First-principles data

- Tl2K (space group P6/mmm, hexagonal): r2SCAN conventional cell volume 204.7 Å³, number of formula units Z 2
- BaSrCN2Cl2 (space group Cm, monoclinic): r2SCAN conventional cell volume (Z = 2) 322.8 Å³
- MgSb2O6 (space group P-31m): r2SCAN+rVV10 conventional cell volume (Z = 1) 103.6 Å³, volume per atom 11.51 Å³
- YAg2NaCl6 (space group R-3, rhombohedral): r2SCAN+SOC conventional cell volume (hexagonal axes) 780.3 Å³, number of atoms in the cell 30
- SnZrCl6 (space group R-3): r2SCAN conventional cell volume (hexagonal axes) 673.1 Å³, number of formula units Z 3
- HfTe2 (space group P-3m1, trigonal): PBE+D3(BJ) conventional cell volume 85.65 Å³, number of formula units Z 1, volume per atom 28.55 Å³
- Cr3CsS5 (space group C2/m, monoclinic): PBE conventional cell volume (Z = 4) 724.3 Å³, volume per atom 20.12 Å³
- ZnAg2SiO4 (space group Pc, monoclinic): HSE06 conventional cell volume 211.0 Å³, number of formula units Z 2, volume per atom 13.19 Å³
- Ta2ZrC3 (space group P2_1/m, monoclinic): r2SCAN conventional cell volume (Z = 2) 140.1 Å³
- LaRhNiAl2 (space group P4/nmm): r2SCAN conventional cell volume 181.6 Å³, number of formula units Z 2, volume per atom 18.16 Å³
- hexagonal LuSi2: PBE+D3 conventional cell volume 53.14 Å³, number of atoms in the cell 3
- ScPO4 (space group Cmcm): PBEsol conventional cell volume 282.6 Å³, number of atoms in the cell 24
- Hf5Sc3N8 (space group R-3m, rhombohedral): PBEsol conventional cell volume (hexagonal axes) 542.5 Å³, number of formula units Z 3
- Tl3(BH4)Cl2 (space group P3m1): vdW-DF-cx conventional cell volume 179.6 Å³, number of atoms in the cell 10
- AgBi2O2I3 (space group I4/mmm): r2SCAN+rVV10 conventional cell volume (16 atoms) 409.3 Å³
- OsB (space group I4_1md, tetragonal): BEEF-vdW conventional cell volume (8 atoms) 84.39 Å³
- RbFeCl4 (space group R3): r2SCAN+U+rVV10 conventional cell volume (hexagonal axes) 1394 Å³, number of atoms in the cell 54
- MgTl2Cl4 (space group I4/mmm, tetragonal): r2SCAN conventional cell volume 390.5 Å³, number of formula units Z 2
- YZrPt (space group P4/nmm): LDA conventional cell volume 137.6 Å³, number of atoms in the cell 6
- Ga2YN3 (space group Immm, orthorhombic): PET-OMAD-S (machine-learned potential) conventional cell volume (Z = 2) 134.2 Å³, volume per atom 11.18 Å³
- Mo6Ta2Ti (space group P-31m, trigonal): HSE06 conventional cell volume (Z = 1) 143.3 Å³
- ordered SnS1.5Se0.5 (space group P3m1, trigonal): PET-OMat-S+D3(BJ) (machine-learned potential) conventional cell volume (6 atoms) 140.4 Å³, volume per atom 23.39 Å³
- TaNpK2O6 (space group Fm-3m, cubic): r2SCAN conventional cell volume (40 atoms) 566.4 Å³, volume per atom 14.16 Å³
- Al2PbO4 (space group Cm, monoclinic): r2SCAN conventional cell volume (Z = 4) 384.2 Å³
- Bi3Rh2 (space group P6_3/mmc, hexagonal): r2SCAN conventional cell volume (Z = 2) 233.9 Å³
- Zr3N4 (space group P2/c, monoclinic): r2SCAN conventional cell volume 191.5 Å³, number of formula units Z 2
- Zn3MnO4 (space group Pmn21): r2SCAN+U conventional cell volume 195.5 Å³, number of atoms in the cell 16
- Al2B2N3P (space group Pmm2, orthorhombic): LDA conventional cell volume 95.54 Å³, number of formula units Z 1
- ordered Ta0.5Nb0.5As0.5P0.5 (space group Imm2, orthorhombic): MACE-MPA-0 (machine-learned potential) conventional cell volume (8 atoms) 132.1 Å³, volume per atom 16.51 Å³
- CuNiSn (space group P4/nmm): PBEsol conventional cell volume 88.50 Å³, number of formula units Z 2
- AgPtAs (space group F-43m): HSE06 conventional cell volume 229.8 Å³, number of atoms in the cell 12, volume per atom 19.15 Å³
- Cs4Li4SeS3 (space group Cm): PBEsol (remark: doubtful: it relaxed to a cell whose proportions differ from the given one's by over 8%) conventional cell volume 832.6 Å³, number of formula units Z 2, volume per atom 34.69 Å³